Simulation summary

CaYAu₂ (Amm2, no. 38) by DFT (r2SCAN) => interband ε2 at 0.5 eV 71, interband ε2 at 0.75 eV 62, interband ε2 at 1 eV 40, interband ε2 at 1.25 eV 26, interband ε2 at 1.5 eV 16, interband ε2 at 2 eV 9.4